First-principles data

We ran WC on Ga₆AsP₅ in #146 and found that its volume of the unit cell (hexagonal axes, 36 atoms) is 754.8 Å³.

We ran r2SCAN+rVV10 on Zn₂NCl in #33 and found that its volume of the unit cell is 262.2 Å³, its number of atoms in the cell is 16 and its volume per atom is 16.39 Å³.

When TaPd in #129 is calculated with PET-OMat-S (machine-learned potential), the volume of the unit cell (4 atoms) is 66.69 Å³.

When Sr2SnO4 in P21/c is calculated with r2SCAN, the volume of the unit cell (Z = 4) is 462.7 Å³.

We ran PBEsol on CSi7 in R3 (remark: doubtful: the cells may differ in a second way, such as a distortion that only some of them made, so their differences needn't come from the stated change) and found that its volume of the unit cell (hexagonal axes, Z = 3) is 357.2 Å³.

We ran PBEsol on Mg₂Sn₂GeO₈ in #5 and found that its volume of the unit cell (Z = 2) is 306.8 Å³.

When ordered BeSe₀.₇₅S₀.₂₅ in #31 is calculated with r2SCAN, the volume of the unit cell is 263.8 Å³ and the number of atoms in the cell is 16.

When GeSb₂Te₄ in #119 is calculated with optB88-vdW, the volume of the unit cell is 470.0 Å³, the number of formula units Z is 2 and the volume per atom is 33.57 Å³.

When purple gold (AuAl₂) is calculated with r2SCAN, the volume of the unit cell is 217.1 Å³ and the number of atoms in the cell is 12.

When NaCu₂AlP₂ in #72 is calculated with vdW-DF3-opt2, the volume of the unit cell (24 atoms) is 468.5 Å³.

We ran PBEsol on rhombohedral V₂O₃ and found that its volume of the unit cell (hexagonal axes) is 281.3 Å³ and its number of atoms in the cell is 30.

We ran r2SCAN on CsClF₆ in #166 and found that its volume of the unit cell (hexagonal axes, Z = 3) is 421.2 Å³.

When Cu₄Zn₃Ga₂ in #123 is calculated with r2SCAN+rVV10, the volume of the unit cell is 119.1 Å³ and the number of formula units Z is 1.

When La2Th2Ge3 in I213 is calculated with r2SCAN, the volume of the unit cell (28 atoms) is 784.3 Å³ and the volume per atom is 28.01 Å³.

We ran PBEsol on HfGe2Si3N8 in Pm and found that its volume of the unit cell (Z = 1) is 169.0 Å³.

When LiO in #12 is calculated with PBEsol, the volume of the unit cell is 70.61 Å³ and the number of atoms in the cell is 8.

We ran optB86b-vdW on LiBiO₂ in #9 and found that its volume of the unit cell is 234.4 Å³, its number of formula units Z is 4 and its volume per atom is 14.65 Å³.

When Ca₄Ni₃FeO₈ in #166 is calculated with r2SCAN+U, the volume of the unit cell (hexagonal axes) is 541.9 Å³, the number of formula units Z is 3 and the volume per atom is 11.29 Å³.

When Cd2Hg2Se3Te in P3m1 is calculated with r2SCAN, the volume of the unit cell (8 atoms) is 246.7 Å³.

When Ca₁₁Au₄In₉ in #65 is calculated with r2SCAN, the volume of the unit cell (48 atoms) is 1260 Å³.

When ordered Nb₀.₅Ta₀.₅W₂ in #65 is calculated with optB86b-vdW, the volume of the unit cell (12 atoms) is 197.7 Å³.

When SrMg₂P₂ in #164 is calculated with r2SCAN+rVV10, the volume of the unit cell is 114.8 Å³, the number of atoms in the cell is 5 and the volume per atom is 22.97 Å³.

We ran LDA on Cu₂CdSnSe₂Te₂ in #42 and found that its volume of the unit cell is 847.2 Å³, its number of atoms in the cell is 32 and its volume per atom is 26.47 Å³.

When In₂Ga₃AlN₆ in #156 is calculated with PBEsol, the volume of the unit cell (Z = 1) is 150.6 Å³.

When K₂Mg₂SbBi in #51 is calculated with PBEsol, the volume of the unit cell (Z = 2) is 385.7 Å³ and the volume per atom is 32.14 Å³.

When Mg₃FeO₄ in #12 is calculated with r2SCAN+U, the volume of the unit cell (16 atoms) is 152.8 Å³.

When Hf2Ta2Al3 in P6/mmm is calculated with r2SCAN, the volume of the unit cell is 123.4 Å³ and the number of atoms in the cell is 7.

We ran LDA on Ni2CuIn in P4/mmm and found that its volume of the unit cell is 49.11 Å³ and its number of atoms in the cell is 4.

When GeO2 in I4/mmm is calculated with PET-OMat-S (machine-learned potential), the volume of the unit cell (Z = 8) is 521.3 Å³.

We ran MS-B86bl on Ti₆Ga₂O in #225 and found that its volume of the unit cell is 539.9 Å³ and its number of atoms in the cell is 36.

When ordered Sn₀.₂₅Ge₀.₇₅Te in #6 is calculated with rev-vdW-DF2, the volume of the unit cell (8 atoms) is 232.6 Å³.

We ran r2SCAN on CuScSnS₃ in #11 and found that its volume of the unit cell is 242.6 Å³, its number of formula units Z is 2 and its volume per atom is 20.22 Å³.